* Mn4Pt4Ni [I4/mmm]: HSE06 hybrid DFT (remark: not the ground state) magnetic moment 18.17 μB/formula unit
* As4S7 [P2_1]: r2SCAN+D4 magnetic moment 0.00 μB/formula unit
* MnNi2Al4 [R-3m]: r2SCAN+rVV10 (remark: other calculations of this phase find no net moment) magnetic moment 3.27 μB/formula unit
* Nd3Te4 [I-43d]: revPBE (remark: 4f moments left out) magnetic moment 0.00 μB/formula unit
* V2CrPd6 [Fmmm]: r2SCAN meta-GGA magnetic moment 0.00 μB/formula unit
* B2 TiOs: r2SCAN meta-GGA magnetic moment 0.00 μB/formula unit
* Ca3Pd4Bi8 [Pbam]: revTPSS magnetic moment 0.00 μB/formula unit
* ZrCoSn [P-62m]: r2SCAN meta-GGA magnetic moment 0.00 μB/formula unit
* NaMgAs [Pnma]: HSE06+D3 magnetic moment 0.00 μB/formula unit
* Y5Si4 [Pnma]: r2SCAN meta-GGA (remark: the magnetic order is undecided) magnetic moment 2.36 μB/formula unit
* Cs2ZrSe3 [Cmcm]: r2SCAN+rVV10 magnetic moment 0.00 μB/formula unit
* Hg4MnSe2Te3 [Imm2]: r2SCAN+rVV10 (remark: not the ground state) magnetic moment 4.97 μB/formula unit
* Rb3Li4Mg4H5F10 [Cmmm]: r2SCAN+rVV10 magnetic moment 0.00 μB/formula unit
* Al2TeO6 [Pbcn]: r2SCAN meta-GGA magnetic moment 0.00 μB/formula unit
* Sc8ThN9 [I4/mmm]: DFT (PBEsol) magnetic moment 0.00 μB/formula unit
* Li2MnNi4In3 [R3m]: r2SCAN meta-GGA magnetic moment 5.02 μB/formula unit
* CuNiMn6O12 [P1]: r2SCAN meta-GGA magnetic moment 0.57 μB/formula unit
* V2Ni8Pt [C2/m]: r2SCAN meta-GGA magnetic moment 2.35 μB/formula unit
* SrMgH4 [Cmc2_1]: r2SCAN+rVV10 magnetic moment 0.00 μB/formula unit
* FrCaI3 [P6_3/mmc]: r2SCAN+rVV10 magnetic moment 0.00 μB/formula unit
* Na3CdTcO6 [C2]: r2SCAN meta-GGA magnetic moment 0.00 μB/formula unit
* BaPbCr2O5 [Pca2_1]: r2SCAN+U magnetic moment 0.00 μB/formula unit
* BaMoF7 [P2_1/m]: r2SCAN+U magnetic moment 1.00 μB/formula unit
* Nb4CoSi [P4/mcc]: r2SCAN meta-GGA magnetic moment 0.00 μB/formula unit
* orthorhombic cadmium diphosphide: HSE06 hybrid DFT magnetic moment 0.00 μB/formula unit
* Rb4Ce3ThS8 [R-3m]: r2SCAN+rVV10 magnetic moment 0.00 μB/formula unit
* NaLaCuH5 [Ama2]: r2SCAN+rVV10 magnetic moment 0.00 μB/formula unit
* χ-WCo3: AM05 (remark: other calculations of this phase find no net moment) magnetic moment 0.85 μB/formula unit
* VPd5 [Cmmm]: DFT (PBEsol) (remark: other calculations of this phase find no net moment) magnetic moment 0.59 μB/formula unit
* CdMnSSe [Pmm2]: PBEsol+SOC (remark: another spin order may be lower) magnetic moment 4.99 μB/formula unit
* BaAg2In5 [Immm]: r2SCAN meta-GGA magnetic moment 0.00 μB/formula unit
* LiFeI4 [P-42c]: r2SCAN+U magnetic moment 0.00 μB/formula unit